Compound & Symmetry & Method & Result \\
\hline
barium magnesium platinum oxide (BaMgPt$_{2}$O$_{6}$) & Cmcm & r²SCAN & unit cell volume 601.6 Å³; number of atoms in the cell 40 \\
sodium indium hafnium fluoride (NaInHfF$_{6}$) & P312 & BLYP & volume of the unit cell 178.5 Å³; number of formula units Z 1 \\
HfAu$_{8}$ intermetallic & P$\bar{3}$1m & revTPSS & unit cell volume (9 atoms) 155.3 Å³ \\
Rb2Ba5F12 & R-3m & r2SCAN+rVV10 & unit cell volume (hexagonal axes) 1178 Å³; number of formula units Z 3 \\
lead sodium oxide (PbNaO$_{2}$) & P4/mmm & PBEsol & unit cell volume (Z = 1) 54.84 Å³ \\
ZrBe$_{2}$ intermetallic & P6/mmm & r²SCAN & cell volume 40.95 Å³; number of formula units Z 1 \\
tetragonal TlInSe$_{2}$ & - & LDA & cell volume (Z = 4) 416.7 Å³; volume per atom 26.05 Å³ \\
half-Heusler LuNiSb & - & PBEsol & cell volume (12 atoms) 236.5 Å³ \\
MnCo intermetallic & Pm$\bar{3}$m & r²SCAN & cell volume V 22.92 Å³; number of atoms in the cell 2; volume per atom 11.46 Å³ \\
K2CdZnAs2 & P-6m2 & WC & unit cell volume 166.2 Å³; number of formula units Z 1 \\
scandium copper titanium oxide (ScCuTi$_{2}$O$_{6}$) & I$\bar{4}$2m & MACE-MPA-0 (machine-learned potential) & cell volume (Z = 2) 216.3 Å³ \\
NaPb2LaBr8 & P2/m & r2SCAN+rVV10 & conventional cell volume 421.8 Å³; number of atoms in the cell 12 \\